{"formula": "In4AlBN6", "sg": "P3m1", "xc": "CHGNet 0.3.0 (machine-learned potential)", "volume of the unit cell (12 atoms) [Å³]": 161.9}